DFT results

Formula & Space group & Method & Permittivity at 633 nm (ε1) & Permittivity at 633 nm (ε2) \\
\hline
La1 P1 Te1 & Pnma & r2SCAN+rVV10 & 15 & 8.3 \\